{"formula": "cubic LiPdCuSi", "sg": "F-43m, no. 216", "xc": "r²SCAN", "cell volume V (Z = 4) [Å³]": 196.8}
{"formula": "orthorhombic Sr2Cu3O5", "sg": "Immm, no. 71", "xc": "PBEsol", "cell volume V (Z = 2) [Å³]": 245.0}
{"formula": "tetragonal Ta7VCr2Mn2", "sg": "I4mm, no. 107", "xc": "r²SCAN", "cell volume V (Z = 2) [Å³]": 367.1}
{"formula": "rhombohedral In2Ga2AlSb5", "sg": "R3m, no. 160", "xc": "r²SCAN+SOC", "cell volume V (hexagonal axes) [Å³]": 944.9, "number of formula units Z": 3, "volume per atom [Å³]": 31.50}